Formula & Symmetry & Functional & Result \\
\hline
RbVCl2F & P4/mmm & r2SCAN+U & in-plane (ab) hole effective mass 11 m_e; m*_h,∥c 8.4 m_e \\
NaPtRhO4 & Imma, no. 74 & r2SCAN meta-GGA & m*_h,a 4.2 m_e; m*_h,∥c 10 m_e; b-axis hole effective mass 14 m_e \\
Fr4AuBr3 & Cmmm & r2SCAN+rVV10 & m*_h,∥c 1.8 m_e; b-axis hole effective mass 3.5 m_e; m*_h,a 7.3 m_e \\
RbK2Ni2F7 & I4/mmm, no. 139 & r2SCAN+U & in-plane (ab) hole effective mass 24 m_e \\
SrWO4 & Cmc21 & r2SCAN meta-GGA & m*_h,a 1.3 m_e; m*_h,∥c 16 m_e \\
Rb3I2Br & P-3m1, no. 164 & r2SCAN+rVV10 & in-plane (ab) hole effective mass 2.3 m_e; m*_h,∥c 26 m_e \\
Cs2SiIBr5 & I4mm, no. 107 & r2SCAN+rVV10 & in-plane (ab) hole effective mass 2.0 m_e; m*_h,∥c 0.84 m_e \\
LaCmV2O8 & I-4m2, no. 119 & r2SCAN meta-GGA & in-plane (ab) hole effective mass 11 m_e; m*_h,∥c 4.4 m_e \\
Y4Ga2O9 & P21/c & r2SCAN meta-GGA & m* of holes at 13° from the normal to (100) 0.77 m_e; effective mass of holes at 13° to the c-axis 4.1 m_e; b-axis hole effective mass 7.8 m_e \\
TlMoH2Br8 & P-1, no. 2 & r2SCAN+U+rVV10 & m*_h (∥ [01−1]) 0.30 m_e; hole mass 3° off the a-axis 5.7 m_e \\
KV2IO8 & C2/m, no. 12 & r2SCAN meta-GGA & b-axis hole effective mass 1.8 m_e; m* of holes at 9° from the normal to (100) 2.5 m_e; effective mass of holes at 9° to the c-axis 7.0 m_e \\
Al2TeSCl2 & Cm & r2SCAN+rVV10 & b-axis hole effective mass 0.19 m_e; effective mass of holes at 2° to the c-axis 4.5 m_e \\
Ag2Al2Te3Se & C2, no. 5 & r2SCAN+rVV10 & hole effective mass at 28° from the normal to the ab plane 0.29 m_e; b-axis hole effective mass 0.73 m_e; hole mass 28° off the a-axis 1.5 m_e \\
CeClF2 & Cmcm, no. 63 & r2SCAN+U & m*_h,a 28 m_e; m*_h,∥c 30 m_e \\
Rb2TlTiI6 & P-1, no. 2 & r2SCAN+U+rVV10 & effective hole mass 18° away from the [101] direction 1.7 m_e; effective hole mass 18° away from the [1−1−1] direction 6.2 m_e; effective hole mass 25° away from the [11−1] direction 11 m_e \\
Ba2Mn3(SeO3)6 & P21/c, no. 14 & r2SCAN+U & b-axis hole effective mass 14 m_e \\